Computed values

formula	space group	system	theory	result
tetragonal ScPt5Sb	P4/mmm	at 3 GPa	r²SCAN+D3(BJ)	atomic volume 16.8 Å³ per atom
CsSnSe3	P-1	-	PBEsol	formation energy from the elements -0.68 eV per atom